C14H17NO3S [P2_1, no. 4] was studied in r2SCAN+rVV10, where its energy above hull equals 142 meV/atom, its cohesive energy equals 4.80 eV/atom and its density equals 1.46 g/cm³.
Ba4SrBi3O12 [C2/m] was studied in r²SCAN, where its density equals 7.32 g/cm³.
BaMg6Ag4 [P-6m2, no. 187] was studied in r²SCAN, where its volume equals 22.7 Å³ per atom.
Mobile electrons in ScInSe2 [R-3m, no. 166] was studied in r2SCAN+SOC (remark: The undoped crystal's own electrons and holes change the coefficient by 10 μV/K or more up to 10¹⁸ per cm³ at 300 K, up to 10²⁰ at 600 K and up to 10²⁰ at 900 K, and the second set's often at heavier doping and lower temperature too. Those values, of which some even have their sign reversed, hang on the gap, and on giving electrons and holes the same relaxation time. r2SCAN usually makes a gap too narrow. HSE06 gives these bands a gap of 0.44 eV), where its Seebeck coefficient at 300 K (doping 1e+18 per cm³) equals -472 μV/K, its Seebeck coefficient at 300 K (doping 1e+19 per cm³) equals -420 μV/K, its Seebeck coefficient at 300 K (doping 1e+20 per cm³) equals -234 μV/K and its Seebeck coefficient at 300 K (doping 1e+21 per cm³) equals -95 μV/K.
Within r2SCAN+rVV10, Pnma TiB (001)/Pbam PbZrO3 (001) (remark: this method failed a lab check: work of separation) is found to have a work of separation of 3.38 J/m².
The (100) surface of CsAu3Ga2 [Pnma] was studied in r²SCAN, where its surface energy equals 0.48 J/m².
Within HSE06, Sc2AlN3 [I4/mmm, no. 139] (+1% (001) biaxial strain) is found to have a volume of 10.6 Å³ per atom.
A neutral Sr vacancy in Sr6Ga5N [R-3c] (24-atom cell, from the pure elements) was studied in SevenNet-0 (machine-learned potential), where its defect formation energy equals 1.30 eV.
Within r²SCAN, Pd4CuSn [C2/m] is found to have a permittivity at 633 nm (ε1) of -7.8 and a permittivity at 633 nm (ε2) of 15.
Ca2(O2)Cl2 [C2/m] was studied in r2SCAN+rVV10, where its shear modulus equals 15 GPa and its Young's modulus equals 37 GPa.
the monoclinic AlNbO4 (010) surface (terminated by AlNbO4 over AlNbO4) was studied in r²SCAN, where its theoretical gap at face equals 3.20 eV.
Nb3Ge5 [C2, no. 5] was studied in r²SCAN, where its energy of formation equals -0.31 eV per atom.
Within PBEsol, sigma-Ta2Al ([100] axis strained by +1%, remaining dimensions unchanged) is found to have a density of states within about 0.4 eV of the Fermi level of 0.635 states/eV per atom, an energy relative to the unstrained cell of 1.692 meV/atom and a uniaxial stress, positive in tension of 3.285 GPa.
Within r²SCAN, LaFeBN [P4/nmm] is found to have a field gradient Vzz (B) of -1.58 ×10²¹ V/m², a field gradient's asymmetry (B) of 0.00, a quadrupole coupling size (B) of 1.55 MHz, a highest NQR line (B) of 0.775 MHz, a field gradient Vzz (N) of -0.34 ×10²¹ V/m² and a field gradient's asymmetry (N) of 0.00.
Mn3Cu2Zn3 [Immm, no. 71] was studied in TM, where its net moment equals 1.31 μB per atom.
Within r2SCAN+rVV10, La8Si3Te4S [R-3m] is found to have a field gradient Vzz (Si) of 0.37 ×10²¹ V/m², a field gradient's asymmetry (Si) of 0.65, a field gradient Vzz (S) of 0.43 ×10²¹ V/m², a field gradient's asymmetry (S) of 0.00, a quadrupole coupling size (S) of 0.728 MHz and a highest NQR line (S) of 0.364 MHz.
Li3Sc3SnGe2 [P-62m] was studied in r²SCAN, where its colour CIELAB (L*) equals 77, its colour CIELAB (a*) equals -3, its colour CIELAB (b*) equals 0.00 and its colour CIELAB (C*) equals 3.
Fr4PdSi2O7 [P-1, no. 2] was studied in HSE06, where its theoretical band gap equals 3.92 eV.
RbTbSnBr6 [P312, no. 149] was studied in r2SCAN+rVV10, where its electron density of states mass equals 2.2 m_e, its effective density of conduction states at 300 K equals 8.4e+19 per cm³, its distance to the next conduction band equals 0.16 eV, its hole mass equals 4.9 m_e, its hole density of states mass equals 5.5 m_e and its effective density of valence states at 300 K equals 3.3e+20 per cm³.
C10H14B2CdCl4N2O4 [P-1, no. 2] was studied in r2SCAN+rVV10 shifted to the HSE06 gap, where its onset of direct absorption at 1 per μm equals 4.21 eV, its theoretical onset above band gap equals 0.09 eV, its onset of direct absorption at 10 per μm equals 4.58 eV, its direct absorption at 589 nm equals 0.00 per μm and its efficiency of an ideal solar cell 0.5 μm thick by direct absorption equals 0.0 %.
Na2PbSe2O8 [R-3m, no. 166] was studied in MACE-MPA-0 (machine-learned potential), where its elastic constant C11 equals 57.30 GPa, its elastic constant C12 equals 36.12 GPa, its elastic constant C13 equals 25.58 GPa, its elastic constant C33 equals 83.63 GPa and its elastic constant C44 equals 0.11 GPa.
La7Ag2Te2 [Imm2, no. 44] was studied in r²SCAN, where its energy of formation equals -0.73 eV per atom.
Within r2SCAN+U, V2O3F3 [P1, no. 1] is found to have a shear modulus of 45.5 GPa, a Young's modulus of 92.4 GPa, a Poisson ratio of 0.02, a density of 3.46 g/cm³, a hydrostatic bulk modulus of 25.5 GPa and a universal anisotropy index of 1.7.
Pt5InSi [P4/mmm, no. 123] was studied in PBEsol, where its energy of formation equals -0.55 eV per atom.
Within r²SCAN, Ba3ZnSb2O9 [P6_3/mmc, no. 194] is found to have a bulk over shear modulus of 2.48, a longitudinal sound speed of 5.16 km/s, a transverse sound speed of 2.64 km/s, a mean sound speed of 2.96 km/s, a Debye temperature of 362 K and a minimum lattice thermal conductivity of 0.98 W/(m K).
BaCaNiF6 [P-31c, no. 163] was studied in r2SCAN+U and HSE06, where its electronic permittivity equals 2.08, its ionic permittivity equals 7.72, its refractive index equals 1.44, its birefringence equals 0.012, its reflectance below the gap equals 0.033 and its electronic polarisability equals 9.53 Å³ per formula unit.
Within PBEsol, Hf substituting for La in Rb3LaCl6 [R-3] (1 in 4) is found to have a substitution energy of 3.26 eV.
amorphous C42B33H25 at 2.004 g/cm³ was studied in r2SCAN+rVV10 (remark: a learned potential made the glass), where its Young's modulus equals 186.977 GPa, its mean coordination equals 3.913, its mean bond length equals 1.604 Å, its formation energy equals 0.226 eV/atom and its pressure equals 2.798 GPa.
Within r²SCAN, the Ba2CdAsP (021) surface [Cmc2_1, no. 36] is found to have a surface energy of 0.63 J/m².
MnTiTeO6 [P-31c, no. 163] was studied in r2SCAN+SOC, where its magnetic anisotropy constant equals -0.15 MJ/m³ and its magnetic anisotropy energy equals -0.099 meV per magnetic atom.
Within r2SCAN+rVV10, H9Si3N [P-1, no. 2] is found to have a mean electron mass of 0.71 electron masses.
Within r²SCAN, ZnTe [F-43m] (+2.4% shear strain between [110] and [001]) is found to have a hole mass (harmonic mean over directions) of 0.245 m_e, an energy relative to the unstrained cell of 1.729 meV/atom and a shear stress of 0.806 GPa. Experiment gives unstrained ZnTe (F-43m) a hole mass of 0.65 m_e (298 K).